Calculations on Gd2SnS2I4 (space group C2/m) with r²SCAN+rVV10 yield a maximum on-site magnetic moment of 6.96 μB, a μ0M of 0.00 T and an energy by which FM order is favored over the best competing order of -1.2 meV per magnetic atom.
Calculations on alpha-CsHF2 (space group I4/mcm) with PET-MAD-S 1.6 (machine-learned potential) yield a V/N of 18.1 Å³/atom.
With r²SCAN+rVV10, we obtain for NaInGeTe4 (space group I-4) a calculated lowest direct bandgap of 1.47 eV.
Calculations on Cs2LiCl3 (space group Cmcm) with r²SCAN+rVV10 yield a magnetic moment of 0.00 Bohr magnetons per atom.
Calculations on TiNbC2 (space group P4/nmm) (2/2 superlattice) with PBE+SOC yield a calculated E_gap of 0.00 eV.
With r²SCAN+rVV10, we obtain for BaRuP (space group P4/nmm) a magnetic moment of 0.04 Bohr magnetons per atom.
With r²SCAN+U, we obtain for NaCrSi2O6 (space group C2/c) (remark: the magnetic order is undecided) a μ0M of 0.33 T and an energy by which FM order is favored over the best competing order of 0.3 meV per magnetic atom.
With DFT-r2SCAN, we obtain for TaMnCoAl (space group F-43m) a formation energy per atom of -0.31 eV per atom.